When electrons in CaSeO4·2H2O [C2/c] is calculated with HSE06+SOC, the Seebeck coefficient α for a doping density of 1e+18/cm³ at 300 K is -427 μV K⁻¹, the Seebeck coefficient α for a doping density of 1e+19/cm³ at 300 K is -234 μV K⁻¹ and the Seebeck coefficient α for a doping density of 1e+20/cm³ at 300 K is -81 μV K⁻¹. We ran r2SCAN+rVV10 on AsP [#156] and found that its free-carrier plasma frequency is 0.91 eV, its root-mean-square Fermi velocity is 3.19 ×10⁵ m/s, its electrical resistivity times electron MFP is 201 ×10⁻¹⁶ Ω m², its minimum unscreened plasma frequency is 0.85 eV, its maximum plasma energy ħω_p is 1.02 eV and its ρλ product along the best axis is 161 ×10⁻¹⁶ Ω m². When Co₂NiAsO₆ [#146] is calculated with r2SCAN+U, the average spin moment per Ni atom including induced moments is 2 μB. When a ZrSi₂/Cd₂SeTe(110) Schottky junction is calculated with r2SCAN with HSE06 band edges (remark: this method failed a lab check: a barrier's change between two contacts on one III–V crystal; this method failed a lab check: a barrier's change between two nitrides or other such compounds on Si or Ge), the electron injection barrier is -0.09 eV and the hole injection barrier is 1.18 eV.